DFT results

Al$_{2}$O$_{3}$ with a crystalline Mo$_{3}$W metal gate, with 2 O/nm² at the interface was studied in DFT (r2SCAN) (remark: a learned potential made the glass), where its workfunction of the detached gate metal equals 4.768 eV and its unrelaxed W$_{sep}$ equals 2.048 J m-2. Within DFT (r2SCAN), Al$_{2}$O$_{3}$ with a Mn$_{3}$Si metal gate (remark: a learned potential made the glass) is found to have a workfunction of the detached gate metal of 4.407 eV and an unrelaxed W$_{sep}$ of 1.133 J m-2. ZrO$_{2}$ with a crystalline TiZrN$_{2}$ metal gate, with 7 O/nm² at the interface was studied in DFT (r2SCAN) (remark: a learned potential made the glass), where its workfunction of the detached gate metal equals 5.057 eV. Within DFT (r2SCAN), Co on amorphous HfSiO4 (remark: a learned potential made the glass) is found to have a workfunction of the detached gate metal of 4.394 eV and an unrelaxed W$_{sep}$ of 1.235 J m-2. Al3Zr on amorphous ZrO2 was studied in DFT (r2SCAN) (remark: a learned potential made the glass), where its workfunction of the detached gate metal equals 3.97 eV and its unrelaxed W$_{sep}$ equals 2.15 J m-2. Within DFT (r2SCAN), HfO$_{2}$ with a crystalline NbTaC$_{2}$ metal gate, with 4.5 O/nm² at the interface (remark: a learned potential made the glass) is found to have a workfunction of the detached gate metal of 5.109 eV. AlCo on amorphous ZrO2 was studied in DFT (r2SCAN) (remark: a learned potential made the glass), where its workfunction of the detached gate metal equals 4.176 eV and its unrelaxed W$_{sep}$ equals 2.414 J m-2. Within DFT (r2SCAN), ZrO$_{2}$ with a CrPt metal gate (remark: a learned potential made the glass) is found to have a workfunction of the detached gate metal of 4.374 eV and an unrelaxed W$_{sep}$ of 2.618 J m-2. Within DFT (r2SCAN), HfO$_{2}$ with a FeW metal gate (remark: a learned potential made the glass) is found to have a workfunction of the detached gate metal of 4.288 eV and an unrelaxed W$_{sep}$ of 2.987 J m-2. Within DFT (r2SCAN), ZrO$_{2}$ with a crystalline Ta$_{3}$MoN$_{4}$ metal gate, with 4.5 O/nm² at the interface (remark: a learned potential made the glass) is found to have a workfunction of the detached gate metal of 6.229 eV. Within DFT (r2SCAN), ZrO$_{2}$ with a crystalline Ta$_{3}$Zr metal gate (remark: a learned potential made the glass) is found to have a workfunction of the detached gate metal of 4.346 eV and an unrelaxed W$_{sep}$ of 3.792 J m-2. Within DFT (r2SCAN), crystalline Cr3Ir on amorphous Al2O3 (remark: a learned potential made the glass) is found to have a workfunction of the detached gate metal of 4.708 eV and an unrelaxed W$_{sep}$ of 2.616 J m-2.